Calculated properties

formula	space group	functional	result
KAg₂NpCl₈	P1̄, #2	HSE06	calculated Eg^dir 0.31 eV
AgAuInGaO4	Pmma	HSE06	calculated Eg^dir 2.01 eV; calculated Eg (with SOC) 1.32 eV; crystal density 8.56 g cm⁻³; energy relative to the most stable decomposition products 22 meV/atom